DFT results

Ge2Si (P-3m1) by PBEsol => volume of the conventional unit cell 130.8 Å³, number of formula units Z 2